Computed values

| compound | theory | remark | high-frequency relative permittivity (ε∞) | ε(0) |
|---|---|---|---|---|
| 81.5SnO2–8.7In2O3–9.8ZnO glass (mol%) | r²SCAN+rVV10 | a learned potential made the glass | 4.35 | 14.0 |
| amorphous Zn54Ga46 oxide | r²SCAN+rVV10 | a learned potential made the glass | 3.78 | 11.6 |
| As20In18Se62 glass | r²SCAN+rVV10 | a learned potential made the glass | 8.67 | 22.7 |
| amorphous N38H32Si30 at 2.522 g/cm³ | r²SCAN+rVV10 | a learned potential made the glass | 3.92 | 7.68 |
| Zr0.37La0.36Hf0.27O1.56N0.173 glass | r²SCAN+rVV10 | a learned potential made the glass | 4.62 | 23.2 |
| 64Ta2O5–16.2Al2O3–19.8BaO glass (mol%) | r²SCAN+rVV10 | a learned potential made the glass | 3.85 | 16.7 |
| 50La2O3–50Nb2O5 glass (mol%) | r²SCAN+rVV10 | a learned potential made the glass | 4.34 | 22.7 |
| 27.4In2O3–49.7ZnO–22.9SnO2 glass (mol%) | r²SCAN+rVV10 | a learned potential made the glass | 4.40 | 15.0 |
| Si0.93Mg0.07O0.965N0.643 glass | r²SCAN+rVV10 | a learned potential made the glass | 2.92 | 6.04 |
| Sb39Ge5Se56 glass | r²SCAN+rVV10 | a learned potential made the glass | 11.4 | 29.6 |
| 61.3In2O3–38.7SiO2 glass (mol%) | r²SCAN+rVV10 | a learned potential made the glass | 3.85 | 13.5 |
| 68.7HfO2–22.7La2O3–8.6SiO2 glass (mol%) | r²SCAN+rVV10 | a learned potential made the glass | 4.11 | 21.7 |
| Si0.51B0.49O1.149N0.404 glass | r²SCAN+rVV10 | a learned potential made the glass | 2.44 | 4.12 |